[HSE06] monoclinic hafnium dioxide, S_O–Al_Hf center (remark: Al_Hf–S_O(+7) has rearranged away from the named sites; the host may rearrange around Al_Hf–S_O(+7); Al_Hf–S_O(+7) may not be converged; the host may rearrange around Al_Hf–S_O(+5); Al_Hf–S_O(+5) may not be converged; a level of Al_Hf–S_O may be missing): (5+/7+) transition level above the valence band = 0.60 eV, (5+/7+) transition level below the conduction band = 5.09 eV
[DD-RSH-CAM] Ba2InNbO6 (Fm-3m), K on Ba's site: (0/+) donor level above the valence band = 1.17 eV, (0/+) donor level below the conduction band = 5.11 eV, (−/0) acceptor level above the valence band = 1.38 eV, (−/0) acceptor level below the conduction band = 4.90 eV
[HSE06] yttrium scandate (#73), Zr_Sc defect, site 8c at 0.46 0 0.25: (3−/2−) triple acceptor level above the valence band = 5.56 eV, (3−/2−) triple acceptor level below the conduction band = 0.08 eV
[HSE06] BaHf2O5 (C2/m), Mn on Hf's site, site 4i at 0.46 0 0.29 (remark: further charges may be stable): (+/2+) double donor level above the valence band = 0.13 eV, (+/2+) double donor level below the conduction band = 4.98 eV, (0/+) donor level above the valence band = 0.45 eV, (0/+) donor level below the conduction band = 4.66 eV, (−/0) acceptor level above the valence band = 1.41 eV, (−/0) acceptor level below the conduction band = 3.70 eV
[r²SCAN] bixbyite indium sesquioxide (#206), Si_In–Ga_In center: (+/2+) double donor level above the valence band = 0.01 eV
[DD-RSH-CAM] Sc6WO12 (#148), H_i defect: (0/+) donor level above the valence band = 4.23 eV, (0/+) donor level below the conduction band = 1.43 eV, (−/0) acceptor level above the valence band = 4.89 eV, (−/0) acceptor level below the conduction band = 0.77 eV
[r²SCAN] 4H-SiC (P63mc), S on C's site next to interstitial C (remark: S_C–C_i(0) has rearranged away from the named sites; S_C–C_i(-1) has rearranged away from the named sites): (−/0) acceptor level above the valence band = 2.51 eV
[r²SCAN with HSE06 band edges] Zn3BeS4 (#121), Er_Zn defect, site 2a at 0 0 0 (remark: 4f levels left out): (0/+) donor level above the valence band = 3.35 eV, (0/+) donor level below the conduction band = 0.65 eV
[r²SCAN with HSE06 band edges] sodium metaphosphate (#2), V_O defect, site 2i at 0.13 0.73 0.51 (remark: further charges may be stable): (0/2+) transition level above the valence band = 2.62 eV, (0/2+) transition level below the conduction band = 4.58 eV
[DD-RSH-CAM] Cd2OSe (#122), F_Se defect: (0/+) donor level above the valence band = 1.14 eV, (0/+) donor level below the conduction band = 0.00 eV
[r²SCAN with HSE06 band edges] double perovskite Ba2MgWO6 (Fm-3m), Nb on W's site: (−/0) acceptor level above the valence band = 0.97 eV, (−/0) acceptor level below the conduction band = 3.35 eV
[r²SCAN with HSE06 band edges] pyrochlore La2Hf2O7 (Fd-3m), interstitial H: (−/+) transition level above the valence band = 3.50 eV, (−/+) transition level below the conduction band = 2.49 eV